Computed values

- Ag2In3Sn in C2/m: optB88-vdW energy of formation 0.1 eV/atom
- ordered PtIn0.5Ga0.5 in Pmmn, wavelength: 1200, thickness: 10: r2SCAN mean absorption of a small sphere in water from 400 to 700 nm 15.7 μm² per μm³, mean absorption of a small sphere in water from 700 to 1350 nm 7.1 μm² per μm³, mean ε2 of the transitions between bands from 800 to 2500 nm 20.4
- CaYP7O20 in C2/c: r2SCAN mean electron mass 0.58 m_e
- SrNi2(PO4)2 in P-1, temperature: 300 K: r2SCAN+U cubic forces at classical thermal displacements percent of harmonic 13, four phonon percent of heat carrying phonons scattering 11, tunnelling percent of conductivity 16
- FeSi-type RuSi in P213, Pd substituting for Si, 6.25% Pd: r2SCAN lattice constant a 4.717 Å, mean distance from the doped site to its 13 nearest neighbours 2.724 Å, change in volume per atom 0.800 %
- Ru2Rh in I4/mmm: SOGGA volume 13 Å³/atom
- Zr3ZnO in Cmcm: r2SCAN elongation of the equilibrium shape 1.05, flatness of the equilibrium shape 1.089, share of the equilibrium shape on its main form of face 24 %, mean surface energy of the equilibrium shape 1.76 J/m², formation energy of a 5 nm particle -1.099 eV per atom, sphericity of the equilibrium shape 0.96
- TiInF6 in R-3m: PBEsol (remark: doubtful) density 4.685 g/cm³, lattice constant a 7.004 Å, lattice constant c 6.924 Å
- Y5Bi4Te in I4/m: r2SCAN+rVV10 elastic constant (C11) 136 GPa, elastic constant (C12) 32.0 GPa, elastic constant (C13) 17.2 GPa, elastic constant (C33) 153 GPa, elastic constant (C44) 25.5 GPa, elastic constant (C66) 40.3 GPa
- Ti4Ge3O in Cmmm: PBEsol+DMFT largest lasting moment of a d shell in the paramagnet 0.183 μB, largest instantaneous moment of a d shell 1.625 μB, mass enhancement of the quasiparticles 1.222
- KV6O11 in P21: r2SCAN+U energy of formation -2.5 eV/atom
- U3O8 in P-31m: PBEsol+U+SOC (remark: doubtful) density of states within about 0.4 eV of the Fermi level 0.306 states/eV per atom
- Mo3AsP2 in P-6m2: PET-OMat-S (machine-learned potential) (remark: without LO-TO splitting) top optical phonon 430 cm-1
- zinc-blende CdTe in F-43m, As on Te's site next to In on Cd's site: HSE06 (remark: the host may rearrange around As_Te(+1)) binding energy (positive if they attract) (Fermi level at the valence band's top) 0.23 eV
- HfP2S6 in R3: r2SCAN+rVV10 electron density of states mass 5.1 m_e, effective density of conduction states at 300 K 2.9e+20 per cm³, distance to the next conduction band 0.37 eV, hole mass 1.7 m_e, hole density of states mass 5.8 m_e, effective density of valence states at 300 K 3.5e+20 per cm³
- CsNaH4N2 in Pm: r2SCAN volume 16 Å³/atom
- lithium peroxide in Immm: r2SCAN electrons per atom (filled shells, O 2p) 4.7, band centre from the valence band top (filled shells, O 2p) -3.72 eV
- Sr2MgSe3 in P-3m1: LDA volume 25 Å³/atom
- Pnma SrSnO3(010)/P21/c Ca3WO6(001) junction: r2SCAN+rVV10 work of separation 3.15 J/m², shortest distance across 1.98 Å, interface dipole 1.15 eV
- MoCr2Ir5 in Fmm2: r2SCAN states at the Fermi level per eV per atom of its element (Mo 4d) 0.54, states at the Fermi level per eV per atom of its element (Cr 3d) 0.60, states at the Fermi level per eV per atom of its element (Ir 5d) 0.44
- YSc3Se2 in C2/m: HSE06 theoretical band gap 0.0 eV
- AgCuZnSiTe4 in I-4: r2SCAN+rVV10 mean Bader basin volume (Ag) 24.1 Å³, mean Bader basin volume (Cu) 16.8 Å³, mean Bader basin volume (Zn) 17.5 Å³, mean Bader basin volume (Si) 17.2 Å³, mean Bader basin volume (Te) 36.6 Å³
- Zr5B6 in Cmmm: r2SCAN volume 13 Å³/atom
- Ba3SbBO3 in P63/mmc: r2SCAN+rVV10 (remark: without LO-TO splitting) top optical phonon 1190 cm-1